Formula & Space group & System & lab value & Method & Result \\
\hline
ScPtZn & Cmcm & - & - & r2SCAN, harmonic, at constant volume & harmonic heat capacity at 298 K by r2SCAN 71.1 J/(mol K) \\
Co8Ir & I4/mmm & - & - & r²SCAN & E_coh 4.98 eV/atom; density of states at the Fermi energy 0.71 per eV per atom; Sommerfeld parameter γ from the bare DOS at EF 15.12 mJ/(mol K²); ρ_calc 10.77 g/cc; E_form (SOC) 0.013 eV/atom \\
Ba4TeI4 & C2/m & - & - & r2SCAN+rVV10 & distance to the convex hull 29 meV/atom; E_coh 3.77 eV/atom; density of states at the Fermi energy 0.45 per eV per atom; Sommerfeld parameter γ from the bare DOS at EF 9.54 mJ/(mol K²); ρ_calc 4.86 g/cc; E_form (SOC) -1.839 eV/atom \\
Ag2Mg2SiO5 & Ama2 & - & - & PET-MAD, harmonic, on a structure that the potential relaxed and DFT didn't & MLIP ratio of the top to the bottom of the first phonon gap (1 if gapless) 1.26; vibrational zero-point energy calculated with a machine learning force field 70.6 meV/atom; harmonic lattice entropy at 298 K from ML force field phonons 215 J/(mol K) \\
LaYBiTe & R3m & - & - & r2SCAN+rVV10 & distance to the convex hull 16 meV/atom; E_coh 4.89 eV/atom; density of states at the Fermi energy 0.43 per eV per atom; Sommerfeld parameter γ from the bare DOS at EF 4.04 mJ/(mol K²); ρ_calc 7.21 g/cc; E_form (SOC) -1.467 eV/atom \\
Pt9SnSb2 & P2/m & - & - & r²SCAN & distance to the convex hull 106 meV/atom; E_coh 5.16 eV/atom; density of states at the Fermi energy 0.47 per eV per atom; Sommerfeld parameter γ from the bare DOS at EF 13.3 mJ/(mol K²); ρ_calc 17.53 g/cc; E_form (SOC) -0.161 eV/atom \\
β-molybdenum digermanide (MoGe2) & I4/mmm & - & - & PBEsol+DMFT & γ 1.353 mJ/(mol K²) \\
MoVTe4 & P-3m1 & +2% biaxial strain in the (0001) plane & - & PBEsol+DMFT & γ 21.306 mJ/(mol K²) \\
Ta3Nb4Ni6 & R-3m & - & - & r²SCAN & distance to the convex hull 2 meV/atom; E_coh 6.20 eV/atom; density of states at the Fermi energy 1.03 per eV per atom; Sommerfeld parameter γ from the bare DOS at EF 31.5 mJ/(mol K²); ρ_calc 11.33 g/cc; E_form (SOC) -0.244 eV/atom \\
TlPa3O8 & R-3m & - & - & r2SCAN+rVV10, harmonic, at constant volume & harmonic heat capacity at 298 K by r2SCAN 245 J/(mol K) \\
TaCoNi2 & - & (100) film, about 7 Å thick & - & PBEsol+DMFT & γ 14.740 mJ/(mol K²) \\
Sr2Ca3LaTe6 & C2/m & - & - & r2SCAN+rVV10 & distance to the convex hull 29 meV/atom; E_coh 4.40 eV/atom; density of states at the Fermi energy 0.25 per eV per atom; Sommerfeld parameter γ from the bare DOS at EF 7.0 mJ/(mol K²); ρ_calc 4.93 g/cc; E_form (SOC) -1.914 eV/atom \\
Rh2NbSi & P4/mmm & - & - & r²SCAN & distance to the convex hull 90 meV/atom; E_coh 6.23 eV/atom; density of states at the Fermi energy 0.40 per eV per atom; Sommerfeld parameter γ from the bare DOS at EF 3.80 mJ/(mol K²); ρ_calc 9.67 g/cc \\
TaMo2C2 & R-3m & - & - & PBEsol+DMFT & γ 6.085 mJ/(mol K²) \\
Co2Zn2Ge & P-3m1 & -2.4% uniaxial strain along [11-20] & - & PBEsol+DMFT & γ 8.375 mJ/(mol K²) \\
ScMgIn2 & P4/mmm & - & - & r²SCAN & distance to the convex hull 0.0 meV/atom; E_coh 3.07 eV/atom; density of states at the Fermi energy 0.31 per eV per atom; Sommerfeld parameter γ from the bare DOS at EF 2.96 mJ/(mol K²); ρ_calc 5.69 g/cc \\
LaMgPd4Sn2 & R-3m & - & - & r²SCAN & distance to the convex hull 41 meV/atom; E_coh 4.32 eV/atom; density of states at the Fermi energy 0.50 per eV per atom; Sommerfeld parameter γ from the bare DOS at EF 9.44 mJ/(mol K²); ρ_calc 8.73 g/cc; E_form (SOC) -0.747 eV/atom \\
Ca2ZnIn5 & I4/mmm & - & - & r²SCAN & distance to the convex hull 108 meV/atom; E_coh 2.55 eV/atom; density of states at the Fermi energy 0.43 per eV per atom; Sommerfeld parameter γ from the bare DOS at EF 8.08 mJ/(mol K²); ρ_calc 6.09 g/cc \\
LaPd2Ge3 & I4/mmm & - & - & r²SCAN & distance to the convex hull 64 meV/atom; E_coh 4.65 eV/atom; density of states at the Fermi energy 0.47 per eV per atom; Sommerfeld parameter γ from the bare DOS at EF 6.60 mJ/(mol K²); ρ_calc 7.98 g/cc \\
CaAu5 & F-43m & - & - & r²SCAN & vibrational contribution to the entropy at 50 K 81.0 J/(mol K); vibrational contribution to the entropy at 100 K 157.8 J/(mol K); vibrational contribution to the entropy at 200 K 252.0 J/(mol K); vibrational contribution to the entropy at 298 K 309.6 J/(mol K); vibrational contribution to the entropy at 600 K 413.4 J/(mol K); vibrational contribution to the entropy at 1000 K 489.6 J/(mol K) \\
MgBe3Se4 & P-43m & - & - & PET-OMAD-S (machine-learned potential) & average linear thermal expansion coefficient at 300 K 6.742 10⁻⁶/K; Grüneisen coefficient at a temperature of 300 K 0.744; heat capacity at 300 K under constant pressure 167.84 J/(mol K); entropy at 298.15 K 198.88 J/(mol K) \\
BiGaCrO6 & P42nm & - & - & r²SCAN & CV at 50 K 19.8 J/(mol K); CV at 100 K 63.0 J/(mol K); CV at 200 K 132.3 J/(mol K); CV at 298 K 170.1 J/(mol K); CV at 600 K 207.9 J/(mol K); CV at 1000 K 217.8 J/(mol K) \\
Ti2P & I4/mmm & - & Ti2P (phase not stated): density 4.67 g/cm³ (X-ray) & r²SCAN & distance to the convex hull 30 meV/atom; E_coh 5.39 eV/atom; density of states at the Fermi energy 0.55 per eV per atom; Sommerfeld parameter γ from the bare DOS at EF 3.87 mJ/(mol K²); ρ_calc 4.78 g/cc \\
Ba2Sr7Ca3 & P2/m & - & - & r²SCAN & distance to the convex hull 58 meV/atom; E_coh 1.86 eV/atom; density of states at the Fermi energy 0.64 per eV per atom; Sommerfeld parameter γ from the bare DOS at EF 18.2 mJ/(mol K²); ρ_calc 2.48 g/cc \\